## hexagonal SrAs (strontium arsenide) [P6̄2m, #189], conduction electrons
r2SCAN with spin–orbit coupling results
remark: The undoped crystal's own electrons and holes change the coefficient by 10 μV/K or more up to 10¹⁹ per cm³ at 600 K and up to 10¹⁹ at 900 K, and the second set's often at heavier doping and lower temperature too. Those values hang on the gap, and on giving electrons and holes the same relaxation time. r2SCAN usually makes a gap too narrow. HSE06 gives these bands a gap of 0.55 eV
peak relaxation-time-normalized power factor at 300 K with S at least 100 μV K⁻¹ in absolute value: 7.0 ×10¹⁰ W/(m K² s)
peak relaxation-time-normalized power factor at 600 K with S at least 100 μV K⁻¹ in absolute value: 30 ×10¹⁰ W/(m K² s)
peak relaxation-time-normalized power factor at 900 K with S at least 100 μV K⁻¹ in absolute value: 69 ×10¹⁰ W/(m K² s)